Simulation summary

* Lu2Sc6SbAs7 (space group Imm2), -1% uniaxial strain along [010]: HSE06 calculated band gap 0.00 eV
* Rb2BeO2 (space group I4/mmm), on the lattice of K2BeO2: HSE06 calculated band gap 4.45 eV
* RhNi3Fe (space group No. 1): r²SCAN calculated band gap 0.00 eV
* Ti8NbGa2SbH3 (space group P4/mmm): r²SCAN calculated band gap 0.00 eV
* Cu2InBSe4 (space group I-4): HSE06 calculated band gap 1.72 eV
* Rb4RuO4 (space group C2/m), +3.38% shear strain between [100] and [010]: HSE06 calculated band gap 1.96 eV
* NiV5S8 (space group F-43m): HSE06 calculated band gap 0.93 eV
* SnZrC2 (space group No. 156): HSE06 calculated band gap 2.26 eV
* BiSn6Au3Sb2 (space group No. 12), uniaxial [001] strain of -1.5%: HSE06 calculated band gap 0.00 eV
* Cu3Sm2As3 (space group No. 62): HSE06 (remark: 4f levels left out) calculated band gap 0.00 eV
* Mn3C2 (space group No. 62): r²SCAN calculated band gap 0.00 eV
* Zn2CuAu (space group No. 59), biaxially strained by -2.4% in the (001) plane: r2SCAN+SOC calculated band gap 0.00 eV